First-principles data

Ti2Al3 (C2/m); r2SCAN; unit-cell volume (10 atoms): 160.9 Å³
InNbO4 (C2/m); SevenNet-l3i5 (machine-learned potential); unit-cell volume: 357.4 Å³; number of atoms in the cell: 24
Mg2BeN2 (I4/mmm); PBEsol; unit-cell volume: 106.1 Å³; number of atoms in the cell: 10
Sr5Cr3F19 (P1); r2SCAN; unit-cell volume: 738.7 Å³; number of atoms in the cell: 54; volume per atom: 13.68 Å³
GaAl2 (P-3m1); PBEsol; unit-cell volume (Z = 1): 49.52 Å³
In3Ga2P5 (R3m); PBEsol; unit-cell volume (hexagonal axes): 697.4 Å³; number of atoms in the cell: 30
CoIr (R-3m); r2SCAN; unit-cell volume (hexagonal axes, Z = 3): 76.80 Å³
KZnGe (P63/mmc); r2SCAN; unit-cell volume: 165.8 Å³; number of atoms in the cell: 6